Sn2ScRbF8 (P-1) / HSE / calculated bandgap energy 4.08 eV
Ir5Rh4 (Immm) / r²SCAN / electronic density of states at the Fermi level N(EF) 0.95 per eV per atom
YK2F5 (Cmcm) / r²SCAN / ΔEf -3.69 eV/atom
AlAu2Hf (P6_3/mmc), (10-10) slab, 11.4 Å slab / r²SCAN / γ_surf 1.84 J/m2
In8Sn2O15 (C2/c), wavelength: 633, thickness: 10 / r²SCAN / a* (+ red, − green) -2 / b* -20 / metric chroma (C*) 20 / solar absorption efficiency of a flat surface 63 % / visible light transmittance of a film 10 nm thick 97 % / width of the hyperbolic energy window 0.00 eV
F-43m GaP(110) on Pnma BaCO3(001), fit 2 / r²SCAN+rVV10 / work of separation 0.281 J/m2 / shortest interfacial contact distance 3.28 angstrom / interface dipole potential 0.455 eV
Nb2Mn2Zn2O9 (P-3c1), absolute temperature 300 K / r²SCAN+U / a-axis phonon thermal conductivity κph 2.0 W/(m·K) / κph ∥ b 2.0 W/(m·K) / κph ∥ c 2.2 W/(m·K)
Be (P6_3/mmc) / vdW-DF-cx (remark: without LO-TO splitting) / top zone-centre optical mode 691 cm-1